Within HSE06 hybrid DFT, orthorhombic VNb$_{2}$Cr$_{2}$N$_{5}$ (Imm2) (remark: another spin order may be lower) is found to have a net magnetic moment of 5.74 μB per formula unit.
MnNiCu2 (I4/mmm) was studied in DFT-LDA, where its net moment equals 3.97 μB/formula unit.
monoclinic Mg$_{2}$AlSi$_{2}$N$_{5}$ (P2$_{1}$) was studied in r2SCAN meta-GGA, where its magnetic moment equals 0.00 μB per formula unit.
Within DFT (PBEsol), LaMnO3 (Imma) is found to have a total spin moment per formula unit of 3.73 μB.
orthorhombic La$_{2}$Pt$_{3}$Si$_{5}$ (Ibam) was studied in r2SCAN meta-GGA, where its magnetic moment equals 0.00 μB/formula unit.
MgBe(CN2)2 (C222) was studied in HSE06 hybrid DFT, where its magnetic moment equals 0.00 μB/formula unit.
Within r2SCAN meta-GGA, LiFeZr2O6 (R3) (remark: another spin order may be lower) is found to have a total magnetic moment per formula unit of 5.0 μB.
chalcopyrite MgSiP$_{2}$ (I$\bar{4}$2d) was studied in r2SCAN meta-GGA, where its magnetic moment equals 0.00 μB/formula unit.
Within r2SCAN meta-GGA, Na2SrCu2As2 (P63/mmc) is found to have a total magnetization of 0.00 μB per formula unit.
monoclinic Sc$_{3}$SbSe$_{6}$ (C2/m) was studied in HSE06 hybrid DFT, where its total spin moment equals 0.00 μB per formula unit.
Within r2SCAN meta-GGA, orthorhombic CaBe$_{3}$O$_{4}$ (Pmn2$_{1}$) is found to have a total spin moment of 0.00 μB per formula unit.
Within r2SCAN meta-GGA, trigonal FePdGa$_{3}$ (P3m1) is found to have a net moment of 0.00 μB/formula unit.
calcite-type FeBO$_{3}$ was studied in r2SCAN+U, where its total spin moment equals 0.00 μB/formula unit.
trigonal NaMgAlF$_{6}$ (P$\bar{3}$1c) was studied in r2SCAN meta-GGA, where its net moment equals 0.00 μB/formula unit.
Within r2SCAN meta-GGA, tetragonal Y$_{2}$NiIr$_{4}$Ge$_{3}$ (P$\bar{4}$m2) is found to have a magnetic moment per formula unit of 0.38 μB.
Within DFT-LDA, cubic PbCrF$_{6}$ (Fm$\bar{3}$m) (remark: another spin order may be lower) is found to have a magnetic moment of 2.0 μB/formula unit.
monoclinic BaMnF$_{5}$ (C2/c) was studied in r2SCAN+U, where its net magnetic moment equals 0.00 μB per formula unit.
Within r2SCAN meta-GGA, cubic W$_{2}$ReTc (Fm$\bar{3}$m) is found to have a total magnetic moment per formula unit of 0.00 μB.
orthorhombic Mn$_{2}$SiSe$_{4}$ (Cmmm) was studied in AM05, where its total magnetic moment equals 0.00 μB/formula unit.
Within DFT (PBEsol), rhombohedral Ca$_{3}$NiO$_{4}$ (R$\bar{3}$c) (remark: another spin order may be lower) is found to have a total magnetization of 2.0 μB per formula unit.
cubic FeCo (Fd$\bar{3}$m) was studied in r2SCAN meta-GGA, where its net moment equals 4.7 μB/formula unit.
monoclinic Lu$_{2}$Hf$_{4}$O$_{11}$ (Cm) was studied in HSE06 hybrid DFT, where its magnetic moment equals 0.00 μB per formula unit.
ZnSnO2 (C2/m) was studied in r2SCANh, where its total magnetic moment equals 0.00 μB per formula unit.
Within HSE12s, monoclinic VAg$_{4}$ (C2/m) is found to have a net magnetic moment of 0.00 μB per formula unit.